r²SCAN+rVV10 run on rutile-type RuO₂(101) on a cubic InP(110) substrate finished: shortest distance across = 1.64 Å, interface dipole = 0.598 eV
r²SCAN+rVV10 run on hexagonal NbSe₂(0001) on an orthorhombic Ag₃PSe₄(110) substrate finished: shortest distance across = 2.57 Å, interface dipole = 0.359 eV
r²SCAN+rVV10 run on cubic YB₁₂(111) on an orthorhombic PbO(100) substrate finished: shortest distance across = 2.91 Å
r²SCAN+rVV10 run on Fd-3m YPt2(100) on P-3m1 SrMg2As2(0001) finished: shortest distance across = 2.46 Å, interface dipole = 0.66 eV